DFT-r2SCAN run on Ni3Ir in Pm-3m, iridium-193 Mössbauer spectra finished: isomeric shift of iridium referred to Ir metal = 0.65 mm/s, iridium quadrupole splitting Δ = 0.00 mm/s
DFT-r2SCAN run on NaSr3IrO6 in R-3c, iridium-193 Mössbauer spectra finished: isomeric shift of iridium referred to Ir metal = 0.05 mm/s
DFT-r2SCAN run on Nb14IrPt in Cmmm, 193Ir Mössbauer spectrum finished: isomeric shift of iridium referred to Ir metal = 1.68 mm/s
DFT-r2SCAN run on AgCuIrF6 in P42nm, 193Ir Mössbauer spectrum finished: isomeric shift of iridium referred to Ir metal = -3.00 mm/s
DFT-r2SCAN run on LaHfZrIr2 in I-4m2, iridium-193 Mössbauer spectra finished: isomeric shift of iridium referred to Ir metal = 2.57 mm/s
DFT-r2SCAN run on KSrIrH6 in F-43m, iridium-193 Mössbauer spectra finished: isomeric shift of iridium referred to Ir metal = 0.35 mm/s, iridium quadrupole splitting Δ = 0.00 mm/s
DFT-r2SCAN run on YRuIr2B in P4/mmm, iridium-193 Mössbauer spectra finished: isomeric shift of iridium referred to Ir metal = 0.05 mm/s
DFT-r2SCAN run on NbNiIrAl in I-4m2, iridium-193 Mössbauer spectra finished: isomeric shift of iridium referred to Ir metal = 1.20 mm/s
DFT-r2SCAN run on Mg2Ir3Si in R-3m, iridium-193 Mössbauer spectra finished: isomeric shift of iridium referred to Ir metal = 0.41 mm/s
r2SCAN+rVV10 run on IrBi2 in Pnnm, iridium-193 Mössbauer spectra finished: isomeric shift of iridium referred to Ir metal = -0.44 mm/s
DFT-r2SCAN run on CaHfNbIr2 in I-4m2, iridium-193 Mössbauer spectra finished: isomeric shift of iridium referred to Ir metal = 2.80 mm/s
DFT-r2SCAN run on HfNb2Ir in F-43m, 193Ir Mössbauer spectrum finished: isomeric shift of iridium referred to Ir metal = 1.32 mm/s, iridium quadrupole splitting Δ = 0.00 mm/s
DFT-r2SCAN run on NiIrP in F-43m, iridium-193 Mössbauer spectra finished: isomeric shift of iridium referred to Ir metal = -0.15 mm/s, iridium quadrupole splitting Δ = 0.00 mm/s
DFT-r2SCAN run on BaTiIr in P4/nmm, iridium-193 Mössbauer spectra finished: isomeric shift of iridium referred to Ir metal = 3.08 mm/s
DFT-r2SCAN run on YTiIr2Al in I-4m2, iridium-193 Mössbauer spectra finished: isomeric shift of iridium referred to Ir metal = 2.20 mm/s
DFT-r2SCAN run on Ba5IrIn in C2/c, 193Ir Mössbauer spectrum finished: isomeric shift of iridium referred to Ir metal = 3.19 mm/s
DFT-r2SCAN run on Ba4IrSn in C2/c, iridium-193 Mössbauer spectra finished: isomeric shift of iridium referred to Ir metal = 2.15 mm/s
DFT-r2SCAN run on SrNi2Ir in Pmmn, iridium-193 Mössbauer spectra finished: isomeric shift of iridium referred to Ir metal = 1.75 mm/s
DFT-r2SCAN run on TiTaIrPt in I-4m2, iridium-193 Mössbauer spectra finished: isomeric shift of iridium referred to Ir metal = 0.99 mm/s
r2SCAN+rVV10 run on Ba6IrN in C2/m, iridium-193 Mössbauer spectra finished: isomeric shift of iridium referred to Ir metal = 3.23 mm/s
DFT-r2SCAN run on Ni3IrSb8 in P2/m, 193Ir Mössbauer spectrum finished: isomeric shift of iridium referred to Ir metal = 0.00 mm/s